[r2SCAN+rVV10] R-3 CrGeTe3(0001)/P63/mmc MoSe2(0001): interface separation energy = 0.307 J/m^2, minimum atom–atom distance between film and substrate = 3.79 Å, dipole-induced potential shift at the interface = -0.0835 eV
[r2SCAN] Sr3Cu2O5 [Immm]: C44 = 89.8 GPa, C55 = 47.7 GPa, C66 = 52.9 GPa
[r2SCAN] Sc3Ga5O12 [P-1]: formation energy per atom = -2.74 eV atom⁻¹
[HSE06] Ge4SiO4TeSe5 [C2221]: calculated band gap = 2.81 eV
[r2SCAN] B2PAs [I-42d], uniaxial strain ε = -4.5% along [110]: cell length a = 4.557 Å, length of lattice vector c = 9.394 Å, crystal density = 4.346 g/cc, ⟨d_NN⟩ = 1.953 Å, shortest B–neighbor distance in the first coordination shell = 1.929 Å, largest B–ligand distance in the first coordination shell = 2.063 Å
[r2SCAN+rVV10] non-crystalline Ge31S36Te33 (remark: a learned potential made the glass; this method failed its lab check; its conductivities tend to be low): Allen-Feldman thermal conductivity at 100 K = 0.127 W/mK, Allen-Feldman thermal conductivity at 150 K = 0.136 W/mK, Allen-Feldman thermal conductivity at 200 K = 0.141 W/mK, Allen-Feldman thermal conductivity at 250 K = 0.143 W/mK, Allen-Feldman thermal conductivity at 400 K = 0.146 W/mK, Allen-Feldman thermal conductivity at 500 K = 0.147 W/mK
[r2SCAN] Cs2NaCrH6 [P-3m1]: formation energy per atom = -0.29 eV atom⁻¹
[MACE-MPA-0 (machine-learned potential)] MgSn4S5 [I4/m] (remark: doubtful: the cell is unstable against strain in DFT): elastic tensor component C44 = 2.37 GPa, Hill-averaged Poisson ratio = 0.389
[r2SCAN] NiAu14In [Amm2]: g(E_F) = 0.33 per eV per atom
[r2SCAN] ordered Cu3In0.5Ga0.5 [Pmm2]: g(E_F) = 0.31 per eV per atom
[r2SCAN] BaPt2Sb2 [P21/m]: mean Ba Bader volume = 25.2 Å^3, mean Pt Bader volume = 25.1 Å^3, mean Sb Bader volume = 23.2 Å^3
[r2SCAN] BaCaAgAu [Amm2]: mean Bader effective charge Q_B of Ba = 1.16 e, mean Bader effective charge Q_B of Ca = 1.36 e, mean Bader effective charge Q_B of Ag = -1.05 e, mean Bader effective charge Q_B of Au = -1.47 e
[PBEsol on HSE06 bands] 3R-copper indium oxide, CB electrons: all-valley density-of-states mass m_DOS at 300 K = 0.46 m_0, effective density of states (300 K) = 0.79 ×10¹⁹ per cm³, S (model, 1e18 cm⁻³, 300 K) = -340 uV/K, modeled maximum power factor at 300 K = 6.4 μW/(cm K²), optical permittivity ε_opt = 4.80, ε_s = 8.2
[r2SCAN+rVV10] Ra4SbP3H4 [R3m]: conduction-band effective mass = 0.51 m_0
[r2SCAN] Ce2RhIn8 [P4/mmm]: maximum phonon wavenumber = 181 cm^-1, phonon band centre = 106 cm^-1, Θ_D from the first moment of the phonon DOS = 203 K, widest gap in the phonon density of states = 0 cm^-1, zero-point energy = 19.7 meV/atom, specific heat at constant volume at 298 K = 0.206 J g⁻¹ K⁻¹
[r2SCAN+rVV10 with HSE06 band edges] Cmcm YSi(010)/P63/mmc LaSeF(10-12) (remark: this method failed a lab check: a barrier's change between two metals on one substrate): E_c − E_F at the interface = -0.05 eV, E_F − E_v at the interface = 2.50 eV
[r2SCAN+rVV10, from the optical spectrum] Li4CuZnGe2 [P-4m2]: free-carrier plasma frequency ω_p = 5.52 eV
[r2SCAN] Ba2BiNbO6 [R-3]: lowest zone-center optical phonon frequency (negative if imaginary) = 22.78 cm^-1, mean clamped-ion dielectric constant = 5.465, orientationally averaged refractive index in the long-wavelength limit = 2.338, extraordinary minus ordinary refractive index = -0.019
[r2SCAN] A15 V3Ir, Sb replacing Ir, 1 in every 8 substituted: energy of substitution = 1.88 eV
[r2SCAN] Y2SiO5 (yttrium oxyorthosilicate) [C2/c], elements: metals: formation energy E_f of the most favorable swap defect between two different elements = 3.93 eV
[r2SCAN] CaScZn17 [R3m]: ε_2 at 3 eV excluding the intraband (Drude) term = 20, ε_2 at 5 eV excluding the intraband (Drude) term = 4.4
[r2SCAN+rVV10] BeSb2 [C2/c]: C11 = 95.9 GPa, C12 = 36.9 GPa, C13 = 39.7 GPa, C22 = 95.8 GPa, C23 = 39.7 GPa, C33 = 91.5 GPa
[r2SCAN] Mo2Ga2C [P63/mmc], silicon dissolved at low concentration (remark: it replaces Ga): solution energy referenced to the solute chemical potential at saturation = 0.58 eV, solute misfit volume = -4.7 Å³ per solute atom
[HSE06] SrSnOSe [Pnma]: optical permittivity ε_opt = 6.12, refractive index n = 2.47, birefringence magnitude = 0.393, reflectivity below the band gap = 0.180, electronic polarisability = 14.4 Å³ per formula unit